{"formula": "BaCaAlF7", "sg": "P2/c", "xc": "r2SCAN", "density-of-states mass of conduction electrons [m_0]": 0.54, "conduction-band effective DOS at 300 K [cm⁻³]": 9.9e+18, "energy of the next conduction band above the lowest one [eV]": 0.23, "effective hole mass for density of states calculations [m_0]": 17, "hole effective density of states (Nv) at 300 K [cm⁻³]": 1.8e+21, "energy spacing of the two uppermost valence bands [eV]": 0.00}